{"formula": "Br7 Fe1 Te1", "sg": "P1", "xc": "r2SCAN+U+rVV10", "unit-cell volume [Å³]": 592.9, "number of formula units Z": 2}
{"formula": "Mg1 N1 Sc1 Ti2", "sg": "P4/mmm", "xc": "DFT-PBEsol", "unit-cell volume [Å³]": 76.87, "number of formula units Z": 1}
{"formula": "AlVO4", "sg": "P63mc", "xc": "DFT-r2SCAN", "unit-cell volume (Z = 2) [Å³]": 251.2}
{"formula": "Cu3Au-type HfPt3", "xc": "rev-vdW-DF2", "unit-cell volume [Å³]": 64.45, "number of atoms in the cell": 4}
{"formula": "WS2", "sg": "P-6m2", "xc": "r2SCAN+rVV10", "unit-cell volume [Å³]": 168.0, "number of atoms in the cell": 9}
{"formula": "BaZnOS", "sg": "Cmcm", "xc": "DFT-r2SCAN", "unit-cell volume (16 atoms) [Å³]": 312.5, "volume per atom [Å³]": 19.53}
{"formula": "double perovskite Ca2GaNbO6", "xc": "DFT-r2SCAN", "unit-cell volume (20 atoms) [Å³]": 229.4}
{"formula": "F2 Nb1 O4 V1", "sg": "P1", "xc": "r2SCAN+rVV10", "unit-cell volume (72 atoms) [Å³]": 893.5}
{"formula": "CH4N2Se", "sg": "Pmc2_1", "xc": "HSE06+D3", "unit-cell volume (32 atoms) [Å³]": 384.3, "volume per atom [Å³]": 12.01}
{"formula": "Hf3 N4 Zr1", "sg": "P-6m2", "xc": "DFT-PBEsol", "unit-cell volume [Å³]": 92.07, "number of formula units Z": 1, "volume per atom [Å³]": 11.51}
{"formula": "Ta3Au", "sg": "P4/mmm", "xc": "BEEF-vdW", "unit-cell volume [Å³]": 72.84, "number of formula units Z": 1, "volume per atom [Å³]": 18.21}
{"formula": "Mg7 Sn1", "sg": "P-6m2", "xc": "vdW-DF2", "unit-cell volume [Å³]": 188.4, "number of formula units Z": 1}
{"formula": "Ba3 Br2 O5 Sc2", "sg": "I4/mmm", "xc": "HSE06+D3", "unit-cell volume [Å³]": 439.4, "number of formula units Z": 2}
{"formula": "F6 Mg1 Pd1", "sg": "P-31c", "xc": "DFT-r2SCAN", "unit-cell volume (Z = 2) [Å³]": 187.0, "volume per atom [Å³]": 11.69}
{"formula": "ordered TaTe1.5Se0.5", "sg": "P3m1", "xc": "PBE+D3(BJ)", "unit-cell volume [Å³]": 145.2, "number of atoms in the cell": 6, "volume per atom [Å³]": 24.19}
{"formula": "Hf4 N3 Zn1", "sg": "P6_3/mmc", "xc": "DFT-r2SCAN", "unit-cell volume (16 atoms) [Å³]": 216.5}